Simulation summary

CsRb2CrH6 (Fm-3m)
functional: r2SCAN
conventional cell volume: 741.6 Å³
number of formula units Z: 4
volume per atom: 18.54 Å³

Cs2AgNbS4 (Fddd)
functional: r2SCAN+rVV10
conventional cell volume: 2030 Å³
number of atoms in the cell: 64
volume per atom: 31.72 Å³

PdP4F12 (I-43m)
functional: r2SCAN+rVV10
conventional cell volume: 523.6 Å³
number of atoms in the cell: 34

K3(BH4)2Cl (P-3m1)
functional: r2SCAN+rVV10
conventional cell volume (Z = 1): 200.3 Å³

Heusler MnCo2Sb (Fm-3m)
functional: TM
conventional cell volume: 209.3 Å³
number of atoms in the cell: 16
volume per atom: 13.08 Å³

Sc2Cu6Ge (C2/m)
functional: MACE-MPA-0 (machine-learned potential)
conventional cell volume: 266.0 Å³
number of atoms in the cell: 18

AuCuBrI (P3m1)
functional: PBEsol
conventional cell volume: 107.9 Å³
number of atoms in the cell: 4

CoNiSi2 (Pmc2_1)
functional: PBEsol
conventional cell volume: 92.69 Å³
number of atoms in the cell: 8

La2O2Te (lanthanum oxytelluride) (P-3m1)
functional: r2SCAN
conventional cell volume (Z = 1): 113.3 Å³

NiCuSb2 (P-3m1)
functional: r2SCAN
conventional cell volume (Z = 1): 73.08 Å³

Au2Al2SeTe3 (C2)
functional: SevenNet-0 (machine-learned potential)
conventional cell volume (16 atoms): 473.5 Å³

WIr2Ga (P4/mmm)
functional: PBEsol
conventional cell volume (Z = 1): 56.92 Å³
volume per atom: 14.23 Å³

Mg5Gd (P2/m)
functional: PBEsol
conventional cell volume (Z = 1): 145.5 Å³
volume per atom: 24.26 Å³

In3Ga4P2As5 (Cm)
functional: r2SCAN+D3(BJ)-ATM
conventional cell volume (28 atoms): 673.9 Å³

Mn2FeNi9 (Cmmm)
functional: MEAM (force field)
conventional cell volume (Z = 2): 270.7 Å³

AlGa2P2As (I-4m2)
functional: PET-OMAD-S (machine-learned potential)
conventional cell volume (12 atoms): 252.6 Å³
volume per atom: 21.05 Å³